Computed values

TiTaTe4 (P2/m) by r2SCAN+rVV10 => hull distance 16 meV per atom, cohesive energy (E_coh) 4.49 eV/atom, Fermi-level density of states 0.54 per eV per atom, bare electronic specific heat coefficient γ 7.56 mJ/(mol K²), density 7.46 g/cm3, formation energy E_f calculated with spin–orbit coupling (SOC) -0.609 eV/atom
V3FeRu (C2/m) by r2SCAN => hull distance 97 meV per atom, cohesive energy (E_coh) 5.19 eV/atom, Fermi-level density of states 0.74 per eV per atom, bare electronic specific heat coefficient γ 8.70 mJ/(mol K²), density 7.96 g/cm3
BaNiRhGe2 (I-4m2) by r2SCAN => hull distance 60 meV per atom, cohesive energy (E_coh) 4.59 eV/atom, Fermi-level density of states 0.62 per eV per atom, bare electronic specific heat coefficient γ 7.35 mJ/(mol K²), density 7.05 g/cm3
Ti2VPd (Ama2) by r2SCAN => hull distance 53 meV per atom, cohesive energy (E_coh) 4.83 eV/atom, Fermi-level density of states 1.01 per eV per atom, bare electronic specific heat coefficient γ 9.48 mJ/(mol K²), density 6.82 g/cm3
CuAl3P2Se2 (P-4m2) by r2SCAN => S_vib at 50 K 20.0 J/(mol K), S_vib at 100 K 64.8 J/(mol K), S_vib at 200 K 148.8 J/(mol K), S_vib at 298 K 213.6 J/(mol K), S_vib at 600 K 343.2 J/(mol K), S_vib at 1000 K 442.4 J/(mol K)
ScPSe4 (C2/m) by r2SCAN+rVV10 => heat capacity at constant volume (50 K) 48.6 J/(mol K), heat capacity at constant volume (100 K) 90.6 J/(mol K), heat capacity at constant volume (200 K) 124.8 J/(mol K), heat capacity at constant volume (298 K) 136.8 J/(mol K), heat capacity at constant volume (600 K) 146.4 J/(mol K), heat capacity at constant volume (1000 K) 148.2 J/(mol K)
CoPd2Ni6 (C2/m) by PBEsol+DMFT => electronic specific-heat coefficient γ 223.83 mJ/(mol K²)
CaPd5P (P4/mmm) by r2SCAN => hull distance 51 meV per atom, cohesive energy (E_coh) 4.33 eV/atom, Fermi-level density of states 0.22 per eV per atom, bare electronic specific heat coefficient γ 3.64 mJ/(mol K²), density 8.89 g/cm3
Ca8Pt2Ga (C2/m) by r2SCAN => hull distance 77 meV per atom, cohesive energy (E_coh) 3.32 eV/atom, Fermi-level density of states 0.61 per eV per atom, bare electronic specific heat coefficient γ 15.8 mJ/(mol K²), density 3.91 g/cm3, formation energy E_f calculated with spin–orbit coupling (SOC) -0.495 eV/atom
SrAu5Zn2 (Immm) by r2SCAN => hull distance 74 meV per atom, cohesive energy (E_coh) 3.11 eV/atom, Fermi-level density of states 0.33 per eV per atom, bare electronic specific heat coefficient γ 6.16 mJ/(mol K²), density 12.46 g/cm3, formation energy E_f calculated with spin–orbit coupling (SOC) -0.378 eV/atom
TiNbRu6 (P4/mmm) by PBEsol => lowest Γ-point phonon frequency excluding acoustic modes (imaginary reported as negative) 118.8 cm⁻¹, α_V/3 (300 K) 8.576 10⁻⁶/K, Grüneisen coefficient at a temperature of 300 K 2.534, C_P(T = 300 K) 200.16 J/(mol K), entropy at 298.15 K 274.00 J/(mol K)
Mg2Pd5Cu (Pbam) by r2SCAN => hull distance 14 meV per atom, cohesive energy (E_coh) 3.94 eV/atom, Fermi-level density of states 0.45 per eV per atom, bare electronic specific heat coefficient γ 8.56 mJ/(mol K²), density 9.06 g/cm3
Ba2Pd5Bi3 (Ibam) by r2SCAN+rVV10 => hull distance 47 meV per atom, cohesive energy (E_coh) 4.02 eV/atom, Fermi-level density of states 0.65 per eV per atom, bare electronic specific heat coefficient γ 15.4 mJ/(mol K²), density 9.65 g/cm3, formation energy E_f calculated with spin–orbit coupling (SOC) -0.559 eV/atom
CaCu6O8 (Fm-3m) by r2SCAN => hull distance 78 meV per atom, cohesive energy (E_coh) 4.25 eV/atom, Fermi-level density of states 0.16 per eV per atom, bare electronic specific heat coefficient γ 5.9 mJ/(mol K²), density 4.75 g/cm3
Ti2Ru4Ni2AlSi3 (I4mm) by PBEsol+DMFT => electronic specific-heat coefficient γ 11.15 mJ/(mol K²)
Hf2Zr4Ga3C3 (C2/c) by r2SCAN => hull distance 55 meV per atom, cohesive energy (E_coh) 6.41 eV/atom, Fermi-level density of states 0.30 per eV per atom, bare electronic specific heat coefficient γ 8.4 mJ/(mol K²), density 8.00 g/cm3, formation energy E_f calculated with spin–orbit coupling (SOC) -0.838 eV/atom
ordered Ta0.5Nb0.5N (Pmm2) by PBEsol+DMFT => electronic specific-heat coefficient γ 0.164 mJ/(mol K²)
Sc3Mn2Ge3 (P63/mcm) by r2SCAN => hull distance 109 meV per atom, cohesive energy (E_coh) 4.40 eV/atom, Fermi-level density of states 0.56 per eV per atom, bare electronic specific heat coefficient γ 10.48 mJ/(mol K²), density 5.36 g/cm3
Sc2FeSi2 (Immm) by r2SCAN => hull distance 50 meV per atom, cohesive energy (E_coh) 5.08 eV/atom, Fermi-level density of states 0.47 per eV per atom, bare electronic specific heat coefficient γ 5.50 mJ/(mol K²), density 4.11 g/cm3
Ti2Ni3Pt4 (C2/m) by r2SCAN => hull distance 73 meV per atom, cohesive energy (E_coh) 5.77 eV/atom, Fermi-level density of states 0.75 per eV per atom, bare electronic specific heat coefficient γ 15.84 mJ/(mol K²), density 14.22 g/cm3, formation energy E_f calculated with spin–orbit coupling (SOC) -0.649 eV/atom
TaAu (P4/nmm) by r2SCAN => hull distance 36 meV per atom, cohesive energy (E_coh) 5.80 eV/atom, Fermi-level density of states 0.69 per eV per atom, bare electronic specific heat coefficient γ 3.26 mJ/(mol K²), density 17.82 g/cm3, formation energy E_f calculated with spin–orbit coupling (SOC) -0.125 eV/atom
TiPtAg (I4mm) by PBEsol+DMFT => electronic specific-heat coefficient γ 4.173 mJ/(mol K²)
Zr2Mn4Fe3C3 (C2/c) by r2SCAN => hull distance 131 meV per atom, cohesive energy (E_coh) 5.33 eV/atom, Fermi-level density of states 0.38 per eV per atom, bare electronic specific heat coefficient γ 10.7 mJ/(mol K²), density 7.06 g/cm3
Hf5Te4 (I4/m) by r2SCAN => heat capacity at constant volume (50 K) 97.2 J/(mol K), heat capacity at constant volume (100 K) 173.7 J/(mol K), heat capacity at constant volume (200 K) 209.7 J/(mol K), heat capacity at constant volume (298 K) 217.8 J/(mol K), heat capacity at constant volume (600 K) 223.2 J/(mol K), heat capacity at constant volume (1000 K) 224.1 J/(mol K)
La4Sc (R-3m) by r2SCAN => hull distance 38 meV per atom, cohesive energy (E_coh) 3.91 eV/atom, Fermi-level density of states 1.05 per eV per atom, bare electronic specific heat coefficient γ 12.40 mJ/(mol K²), density 5.65 g/cm3
CoPdP (P4/nmm) by r2SCAN => heat capacity at constant volume (50 K) 15.9 J/(mol K), heat capacity at constant volume (100 K) 36.3 J/(mol K), heat capacity at constant volume (200 K) 58.2 J/(mol K), heat capacity at constant volume (298 K) 66.0 J/(mol K), heat capacity at constant volume (600 K) 72.6 J/(mol K), heat capacity at constant volume (1000 K) 74.1 J/(mol K)
Pd6SbTe2 (I4mm), under biaxial strain of -0.5% in the (001) plane by PBEsol+DMFT => electronic specific-heat coefficient γ 9.486 mJ/(mol K²)
Hf2ZrSb (Cmcm) by r2SCAN => hull distance 37 meV per atom, cohesive energy (E_coh) 5.70 eV/atom, Fermi-level density of states 0.51 per eV per atom, bare electronic specific heat coefficient γ 4.80 mJ/(mol K²), density 10.51 g/cm3, formation energy E_f calculated with spin–orbit coupling (SOC) -0.462 eV/atom
MgHfPdZn (F-43m) by r2SCAN => hull distance 31 meV per atom, cohesive energy (E_coh) 3.87 eV/atom, Fermi-level density of states 0.48 per eV per atom, bare electronic specific heat coefficient γ 4.52 mJ/(mol K²), density 9.16 g/cm3, formation energy E_f calculated with spin–orbit coupling (SOC) -0.456 eV/atom
Sc4CoCu2Zn (R-3m) by r2SCAN => hull distance 26 meV per atom, cohesive energy (E_coh) 4.06 eV/atom, Fermi-level density of states 0.63 per eV per atom, bare electronic specific heat coefficient γ 11.92 mJ/(mol K²), density 5.26 g/cm3
Sc6Te3Se2 (C2/m) by r2SCAN, harmonic, at constant volume => r2SCAN harmonic phonon heat capacity at 298 K 261 J/(mol K)
NbWCN (Pmn21) by PBEsol+DMFT => electronic specific-heat coefficient γ 1.228 mJ/(mol K²)